We ran PBEsol on Al₂GaP₂As in P3m1 and found that its volume of the unit cell is 126.8 Å³ and its number of formula units Z is 1. When BeTe in P4₂/mnm is calculated with PET-OMat-S (machine-learned potential), the unit cell volume (8 atoms) is 191.3 Å³. When LaGaN2 in Pna21 is calculated with r2SCAN, the volume of the unit cell is 251.4 Å³ and the number of formula units Z is 4. When La2O3 in C2/m is calculated with mBEEF, the cell volume is 163.7 Å³, the number of formula units Z is 2 and the volume per atom is 16.37 Å³. When Mn2Ga3 in P-3m1 is calculated with LDA, the unit cell volume (Z = 1) is 69.26 Å³. When Ba₃Sb₂O in Pbam is calculated with r2SCAN+rVV10, the volume of the unit cell (24 atoms) is 803.5 Å³ and the volume per atom is 33.48 Å³. When beta-NaFeO2-type LiInS₂ is calculated with r2SCAN+rVV10, the unit cell volume is 360.5 Å³ and the number of atoms in the cell is 16. We ran r2SCAN on Cu2TeS in Pca21 and found that its unit-cell volume is 297.0 Å³ and its number of formula units Z is 4. We ran PBEsol on Ga₅NPAs₃ in Imm2 and found that its unit cell volume (Z = 2) is 389.8 Å³. We ran r2SCAN+D3(BJ) on CaAl₂P₂ in P6₃/mmc and found that its volume of the unit cell (Z = 2) is 209.8 Å³. We ran r2SCANh on Ba₃Nb₅O₁₄N in P1 and found that its unit cell volume is 645.8 Å³, its number of formula units Z is 2 and its volume per atom is 14.04 Å³. When MgB₂Si₂ in Pnnm is calculated with PBE, the cell volume V (Z = 2) is 140.4 Å³.